Simulation summary

Sn3SiGe4 [Cm]
functional: GFN1-xTB (tight binding)
volume of the unit cell: 429.8 Å³
number of formula units Z: 2